Computed values

[r2SCAN+rVV10] orthorhombic MoTe2 (molybdenum(IV) telluride) [Pmn21]: Mo 4d partial density of states at the Fermi level per eV per Mo atom = 0.22, Te 5s partial density of states at the Fermi level per eV per Te atom = 0.003, Te 5p partial density of states at the Fermi level per eV per Te atom = 0.20
[r2SCAN+rVV10] Gd2O3 (110)/Te (10-10): work per unit area to separate the interface into two free surfaces = 0.525 J/m2, closest atomic contact across the interface = 2.07 Å, interface dipole potential = -1.20 eV
[r2SCAN+rVV10 with HSE06 band edges] alphaII-oxovanadium(V) phosphate, F_{O} center, 8g site at (0.05, 0.73, 0.78) (remark: further charges may be stable): (0/+) donor level above the valence band = 2.11 eV, (0/+) donor level below the conduction band = 0.99 eV
[r2SCAN+rVV10] rhombohedral Tl2HgNpI6 [R3]: me* in the ab plane = 13 m_e, effective electron mass in the c direction = 25 m_e
[r2SCAN+U] Cr2VMoO6 [R3]: V magnetic moment = -1.55 μ_B, Mo magnetic moment = -1.67 μ_B
[PET-OMat-S (machine-learned potential)] In8Bi4SeS3 [C222]: formation enthalpy = -0.18 eV per atom
[DFT (r2SCAN)] Ca3Cu2Zn2Sb4 [P-3m1]: rigidity modulus = 27.3 GPa, Young's modulus = 70.1 GPa, Poisson ratio = 0.29, density ρ = 5.37 g/cm³, B = 52.1 GPa
[r2SCAN+rVV10 shifted to the HSE06 gap] triclinic C18H26N2O10P2 [P-1]: refractive index at 589 nm for light polarized at 34° to a = 1.53, n (λ = 589 nm, E at 50° to c) = 1.74, refractive index n for 589 nm light polarised nearly perpendicular to (010) = 1.76
[r2SCAN+rVV10] orthorhombic La3As2Se [Immm]: absorption cross section per unit volume of a small sphere in water from 400 to 700 nm = 9.0 μm²/μm³, absorption cross section per unit volume of a small sphere in water from 700 to 1350 nm = 14 μm²/μm³
[r2SCAN+rVV10 with HSE06 band edges] cubic caesium potassium antimonide, Ba_{Cs} center (remark: further charges may be stable): unpaired electron count at charge +1 = 0.00, unpaired electron count at charge 0 = 1
[r2SCAN+rVV10] tetragonal FrSrSb [P4/nmm]: Bader partial charge averaged over Fr sites = 0.67 e, Bader partial charge averaged over Sr sites = 1.35 e, Bader partial charge averaged over Sb sites = -2.02 e
[r2SCAN+rVV10] C11H14O4 [P21]: mean Bader atomic volume of carbon = 9.0 Å³, mean Bader atomic volume of hydrogen = 5.3 Å³, mean Bader atomic volume of oxygen = 15.0 Å³
[DFT (r2SCAN)] hexagonal ScZrCSe [P-6m2]: reflectance trough wavelength = 610 nm, R at the reflectance dip = 36 %
[DD-RSH-CAM] high-temperature yttrium tetrahydroborate, H_{i} center: (−/+) transition level above the valence band = 6.07 eV, (−/+) transition level below the conduction band = 2.09 eV
[DFT (PBEsol)] tetragonal Ni2SnIn [P4/mmm]: cell volume per atom = 15.1 Å3/atom
[DFT-LDA] rhombohedral InAlSe3 [R3m]: mh* (harmonic average over directions) = 0.645 m_e